Calculated properties

## NaCu2AsSe4 (I-42m)
r2SCAN results
per-atom electron population of the occupied Cu(3d) states: 9.7
mean energy of the filled copper 3d states measured from the valence band edge: -1.94 eV
per-atom electron population of the occupied As(4s) states: 1.6
mean energy of the filled arsenic 4s states measured from the valence band edge: -12.59 eV
per-atom electron population of the occupied As(4p) states: 2.9
per-atom electron population of the occupied Se(4p) states: 4.7